r2SCAN+rVV10 gives Cs2Pb2O3 [I213] a density of 6.63 g/cc, an E_hull (compound itself excluded from the hull) of -48 meV/atom and a crystal binding energy relative to isolated atoms of 3.76 eV per atom.